DFT results

r2SCAN predicts that the Na-Zn pair (Na(i)–Zn(Si)) in silicon (Si) (remark: at or just beyond a band edge in HSE06) has a (0/+) defect level above the top of the valence band of -0.08 eV. HSE06 gives La on Hf's site next to La on Zr's site in HfZrO4 in Pc (an ordered alloy) (remark: the host may rearrange around La_Hf–La_Zr(+1)) a (0/+) defect level above the top of the valence band of 0.64 eV and a (0/+) defect level below the bottom of the conduction band of 4.94 eV. HSE06 predicts that a Nb dopant on a Sn site (Nb(Sn)) in tin(IV) iodate (Sn(IO3)4) in No. 2 (remark: further charges may be stable) has a (0/+) defect level above the top of the valence band of 2.88 eV, a (0/+) defect level below the bottom of the conduction band of 1.33 eV, a (3−/0) defect level above the top of the valence band of 3.08 eV and a (3−/0) defect level below the bottom of the conduction band of 1.13 eV. HSE06 predicts that C on Al's site in α-Al2O3 in R-3c (remark: the host may rearrange around C_Al(-3)) has a (3−/−) defect level above the top of the valence band of 6.09 eV and a (3−/−) defect level below the bottom of the conduction band of 2.02 eV. r²SCAN+rVV10 with HSE06 band edges predicts that an Au antisite on the Sm site in Sm₃Au₃Bi₄ in No. 220 (remark: further charges may be stable; 4f levels left out) has a (−/0) defect level above the top of the valence band of 0.01 eV, a (−/0) defect level below the bottom of the conduction band of 0.76 eV, a (2−/−) defect level above the top of the valence band of 0.04 eV and a (2−/−) defect level below the bottom of the conduction band of 0.73 eV. r²SCAN with HSE06 band edges predicts that a Ru dopant on a Sn site (Ru(Sn)) in tetragonal rutile tin dioxide has a (+/2+) defect level above the top of the valence band of 0.41 eV, a (+/2+) defect level below the bottom of the conduction band of 2.43 eV, a (0/+) defect level above the top of the valence band of 1.69 eV and a (0/+) defect level below the bottom of the conduction band of 1.15 eV. HSE06 predicts that a La dopant on a Si site (La(Si)) in sinoite (disilicon dinitride oxide) has a (−/0) defect level above the top of the valence band of 1.95 eV and a (−/0) defect level below the bottom of the conduction band of 4.64 eV. HSE06 predicts that the Hf-C pair (Hf(Ga)–C(O)) in β-gallium(III) oxide (remark: the host may rearrange around C_O–Hf_Ga(+2)) has a (+/2+) defect level above the top of the valence band of 1.95 eV and a (+/2+) defect level below the bottom of the conduction band of 2.23 eV. r²SCAN with HSE06 band edges gives interstitial Al in Ba3Al4O9 in P-1 (remark: further charges may be stable) a (2+/3+) defect level above the top of the valence band of 2.19 eV, a (2+/3+) defect level below the bottom of the conduction band of 3.22 eV, a (+/2+) defect level above the top of the valence band of 3.18 eV and a (+/2+) defect level below the bottom of the conduction band of 2.24 eV. r²SCAN with HSE06 band edges predicts that a Si dopant on an As site (Si(As)) in CaAs2O6 in No. 162 (remark: further charges may be stable) has a (−/0) defect level above the top of the valence band of 1.92 eV and a (−/0) defect level below the bottom of the conduction band of 3.79 eV. r²SCAN with HSE06 band edges gives an O dopant on a P site (O(P)) in Mg3Si6P8 in No. 212 (site 24e at 0.11 0.14 0.38) a (−/+) defect level above the top of the valence band of 1.86 eV and a (−/+) defect level below the bottom of the conduction band of 0.83 eV. HSE06 gives O on Cl's site in TlRe3Se4Cl2 in P-1 (site 2i at 0.08 0.92 0.24) a (−/0) defect level above the top of the valence band of 0.51 eV and a (−/0) defect level below the bottom of the conduction band of 1.68 eV.